Simulation summary

crystal & space group & method & result \\
\hline
Sc$_{2}$CaSnO$_{6}$ & R3 & SevenNet-l3i5 (machine-learned potential) & unit-cell volume (hexagonal axes) 384.1 Å³; number of atoms in the cell 30 \\
ordered Hf$_{0.75}$Ti$_{0.25}$H$_{2}$ & I4/mmm & DFT (LDA) & unit-cell volume 191.0 Å³; number of atoms in the cell 24; volume per atom 7.959 Å³ \\
BaLaBiFeO$_{6}$ & Cm & r²SCAN+U & unit-cell volume (Z = 2) 286.2 Å³ \\
SrCa$_{5}$Se$_{6}$ & C2/m & r²SCAN+D3(BJ) & unit-cell volume (Z = 2) 633.6 Å³ \\
TaPd$_{2}$Al & P4/mmm & hybrid DFT (HSE06) & unit-cell volume 60.18 Å³; number of formula units Z 1; volume per atom 15.04 Å³ \\
Cu$_{2}$VCl$_{6}$ & R3 & r²SCAN+D3(BJ) & unit-cell volume (hexagonal axes) 566.0 Å³; number of formula units Z 3 \\
In$_{2}$Ga$_{3}$As$_{2}$Sb$_{3}$ & Cm & DFT-PBEsol & unit-cell volume 565.9 Å³; number of formula units Z 2 \\
SrMoS$_{4}$ & I4$_{1}$/a & r²SCAN+D3(BJ)-ATM & unit-cell volume 618.1 Å³; number of formula units Z 4; volume per atom 25.76 Å³ \\
Ga$_{6}$P$_{3}$SbAs$_{2}$ & Cm & hybrid DFT (HSE06) & unit-cell volume 540.7 Å³; number of formula units Z 2; volume per atom 22.53 Å³ \\
ZrBeSi$_{2}$ & P4/nmm & DFT-PBE & unit-cell volume (Z = 2) 117.4 Å³ \\
WPt & P4/mmm & DFT-PBEsol & unit-cell volume (Z = 1) 30.17 Å³ \\
Na$_{2}$TaW$_{5}$N$_{8}$ & P6$_{3}$/mmc & DFT (r2SCAN) & unit-cell volume 336.0 Å³; number of formula units Z 2 \\
K2Al2Sb2O7 & P-3m1 & r²SCAN+rVV10 & unit-cell volume 218.1 Å³; number of atoms in the cell 13; volume per atom 16.78 Å³ \\
Ho$_{4}$GaSe$_{3}$ & Pm$\bar{3}$m & r²SCAN+rVV10 & unit-cell volume 186.6 Å³; number of atoms in the cell 8 \\
BaTiGe & P4/nmm & DFT-PBE & unit-cell volume (Z = 2) 193.9 Å³ \\
Ca$_{3}$HfGeO$_{7}$ & I4mm & DFT-PBEsol & unit-cell volume (Z = 2) 302.7 Å³ \\
EuIrP & P2$_{1}$3 & DFT (r2SCAN) & unit-cell volume (12 atoms) 244.3 Å³ \\
Ta$_{2}$Si & I4/mcm & vdW-DF3-opt2 & unit-cell volume 192.0 Å³; number of atoms in the cell 12 \\
HfGeO$_{4}$ & Pmn2$_{1}$ & MACE-MPA-0 (machine-learned potential) & unit-cell volume 219.1 Å³; number of atoms in the cell 12; volume per atom 18.26 Å³ \\
ZrSi4C2Ge3 & R3m & rev-vdW-DF2 & unit-cell volume (hexagonal axes) 491.5 Å³; number of atoms in the cell 30; volume per atom 16.38 Å³ \\
monoclinic Sn$_{2}$Mg$_{6}$NaK$_{2}$RbO$_{12}$ & C2/m & r²SCAN+rVV10 & unit-cell volume 1119 Å³; number of formula units Z 4 \\
ordered SnS$_{0.4}$Se$_{0.4}$Te$_{0.2}$ & R3m & DFT (r2SCAN) & unit-cell volume (hexagonal axes) 828.4 Å³; number of atoms in the cell 30; volume per atom 27.61 Å³ \\
CuVF$_{6}$ & P2$_{1}$/c & r²SCAN+U & unit-cell volume 196.8 Å³; number of formula units Z 2 \\
Li2Pb2Te3 & Pnma & r²SCAN+rVV10 & unit-cell volume (Z = 4) 850.1 Å³; volume per atom 30.36 Å³ \\